[r²SCAN] Ba2Sr2Mn2TaSbO11F (I4_1, #80): magnetic moment = 0.00 Bohr magnetons per atom
[r²SCAN+rVV10] rhombohedral AlF3(10-11) on trigonal AlPO4(0001), coincidence cell 2: minimum interfacial distance = 1.72 angstrom
[r²SCAN+rVV10] alpha-SnS (Pnma, #62), temp. 300 K: κ-weighted median phonon group velocity for transport along the least conductive direction = 1.2 km s⁻¹, median relaxation time of heat-carrying phonons along the lowest-κ direction = 11 ps
[r²SCAN] Ba2PdAu7 (P-4m2, #115): lightness in the CIE L*a*b* color space = 73, a* coordinate in CIELAB color space = 2, CIE 1976 b* coordinate = 6, C*ab = 7